{"compound": "NpSe2Cl2", "space_group": "C2/m", "method": "r2SCAN+rVV10", "E_f [eV atom⁻¹]": -1.6}
{"compound": "Hf2VCr3", "space_group": "R-3m", "method": "r2SCAN meta-GGA", "E_f [eV atom⁻¹]": 0.1}
{"compound": "BiNiPaO6", "space_group": "P312", "method": "r2SCAN+U", "E_f [eV atom⁻¹]": -2.2}
{"compound": "GaZr2Te4", "space_group": "P2/m", "method": "r2SCAN+rVV10", "E_f [eV atom⁻¹]": -0.8}